Q: What does vdW-DF2 give for As4Fe2MoW [Pm] (remark: another spin order may be lower)?
A: The net moment per formula unit is 3.92 μB.

Task: estimate the r2SCAN+U result for YMn2O5 [Pbam].
Answer: net moment per formula unit 0.00 μB

Q: What does r²SCAN give for CaO5Ru2 [Cmc21]?
A: The net moment per formula unit is 0.00 μB.

Q: What does r²SCAN give for Ho2Pd2In [P4/mbm] (remark: 4f moments left out)?
A: The net moment per formula unit is 0.00 μB.